Simulation summary

Compound & Space group & Functional & Result \\
\hline
ordered In₀.₂₅Al₀.₇₅P & P4̄m2, No. 115 & GFN1-xTB (tight binding) & unit cell volume (8 atoms) 181.7 Å³ \\
Hg₃PbF₈ & Pm3̄m, No. 221 & DFT-LDA & unit-cell volume (Z = 1) 169.6 Å³; volume per atom 14.13 Å³ \\
PbGeSi₄ & P3m1, No. 156 & GGA-PBE & unit cell volume 144.2 Å³; number of atoms in the cell 6 \\
zinc-blende scandium nitride & - & MS2 & volume of the conventional unit cell (Z = 4) 117.3 Å³ \\